At the r²SCAN level, the rubidium yttrium oxide RbYO2 (R-3m) shows an effective hole mass parallel to the ab plane of 2.0 m0 and a mh* along c of 2.9 m0.
According to r2SCAN+rVV10, ordered BiOI0.5Br0.5 (P4mm) has an effective hole mass parallel to the ab plane of 0.54 m0.
At the r²SCAN level, the potassium beryllium fluoride KBe2F5 (C2) shows a mh* along c of 5.2 m0, a hole effective mass along b of 12 m0 and a hole effective mass along a* of 26 m0.
According to r2SCAN+rVV10, Cs2(OH)At (P2_1/m) has a hole effective mass along b of 0.46 m0 and a mh* along c of 4.6 m0.